Simulation summary

compound; space group; method; bulk modulus K [GPa]; lab value
Mn2O6Rh; P-31m, trigonal; r2SCAN+U+rVV10; 75; -
vanadium mononitride; P-62m, hexagonal; r2SCAN; 306; VN (B1, Fm-3m): bulk modulus 268 GPa (film on MgO substrate, may not reflect bulk value)
CoGa4; R-3m; r2SCAN; 78; -
Ga4Ru5V; P4/mmm, tetragonal; r2SCAN; 237; -
baghdadite (Ca3O9Si2Zr); -; r2SCAN; 114; -
Al3Ge2Y3Zn; P-62m, hexagonal; r2SCAN; 86; -
Au4CaSi2; Cmmm, orthorhombic; r2SCAN; 104; -
Sc2Sn3Y3; P63/mcm, hexagonal; r2SCAN; 71; -
Ga2Mg; I4/mmm, tetragonal; PBEsol; 54; -
cubic iron disulphide; -; r2SCANh; 142; bulk modulus 143 GPa (pyrite, from measured single-crystal elastic constants)
CuNiSb; F-43m, cubic; r2SCAN; 126; -
Mg3S2Se4Zn3; Cm, monoclinic; SevenNet-l3i5 (machine-learned potential); 53; -
FeRhZr4; P4/mcc, tetragonal; r2SCAN; 118; -
Ca3Mg2; P4/mbm, tetragonal; r2SCAN; 24; -
B2MnNb2; P4/mbm, tetragonal; PBEsol; 279; -
AgInSTe; R3m; HSE06; 46; -
Ir3MgSc2; Cmmm, orthorhombic; r2SCAN; 172; -
As2CdSr2; Cmc21, orthorhombic; PBEsol; 43; -
Ba2HgSb2; Cmc21; PET-OMat-S (machine-learned potential); 28; -
AuInO4Zn2; P-6m2, hexagonal; r2SCAN; 145; -
Co2Sn3; P63/mmc; r2SCAN; 94; -
Ge2Mn2Tb; I4/mmm, tetragonal; r2SCAN; 86; -
InYb2; Pnma, orthorhombic; r2SCAN; 36; -
BaCa2Te3; P-3m1, trigonal; r2SCAN+rVV10; 38; -